| Compound | Space group | Method | Result |
|---|---|---|---|
| ZGP | C222, no. 21 | B3LYP | cell volume V 167.4 Å³; number of atoms in the cell 8 |
| Pd₅Re₃ | Cmmm, no. 65 | DFT (PBEsol) | cell volume (Z = 2) 230.8 Å³ |
| Au₄CuMg₂ | I4/mmm, no. 139 | optB86b-vdW | unit-cell volume 248.4 Å³; number of atoms in the cell 14; volume per atom 17.74 Å³ |
| BiCu₃S₄ | P4̄3m, no. 215 | DFT (r2SCAN) | cell volume (Z = 1) 161.9 Å³; volume per atom 20.24 Å³ |
| Co₃PtSi₄ | R3, no. 146 | DFT (PBE) | conventional cell volume (hexagonal axes) 283.5 Å³; number of formula units Z 3; volume per atom 11.81 Å³ |
| fct iron platinum | - | DFT (LDA) | unit cell volume 26.14 Å³; number of atoms in the cell 2 |
| TiBeB | Imma | DFT (r2SCAN) | volume of the unit cell (12 atoms) 118.3 Å³ |
| corundum-type indium sesquioxide | R3̄c, no. 167 | PET-OMat-S (machine-learned potential) | volume of the conventional unit cell (hexagonal axes) 398.5 Å³; number of atoms in the cell 30 |